Simulation summary

Mg4Pt2Ag3 (C2/m) by r²SCAN => states at the Fermi level per eV per atom of its element (Pt 5d) 0.20, states at the Fermi level per eV per atom of its element (Ag 4d) 0.037